Simulation summary

formula & symmetry & functional & result \\
\hline
O2 Rb1 V1 & I$\bar{4}$2d & r²SCAN+U & conventional cell volume (16 atoms) 272.0 Å³ \\
chalcopyrite CdSnAs$_{2}$ & I$\bar{4}$2d & PET-OMat-S (machine-learned potential) & conventional cell volume 473.7 Å³; number of formula units Z 4; volume per atom 29.61 Å³ \\